Calculated properties

HfBa2OS3 in Immm, No. 71 was studied in MACE-MPA-0 (machine-learned potential), where its cell volume per atom equals 24.4 A^3/atom.